DFT results

With PET-OMAD-S (machine-learned potential), we obtain for Ga3AlPBi3 (Pmm2) a lowest zone-center optical phonon frequency (negative if imaginary) of 29.94 cm^-1.
Calculations on stannite Cu2ZnGeSe4 (I-42m) (+2% biaxial strain in the (001) plane, other dimensions held) with GGA-PBEsol yield a lowest zone-center optical phonon frequency (negative if imaginary) of 63.27 cm^-1.
Calculations on AlPt2La2 (Immm) with HISS yield a lowest zone-center optical phonon frequency (negative if imaginary) of 81.29 cm^-1.
With r²SCAN, we obtain for WAlGaO6 (P-31c) (on the lattice of InAlWO6) a lowest zone-center optical phonon frequency (negative if imaginary) of -100.7 cm^-1, a one-third of the trace of the high-frequency dielectric tensor of 4.920, a polarization-averaged long-wavelength refractive index of 2.218 and a double refraction (n_e − n_o) of -0.120.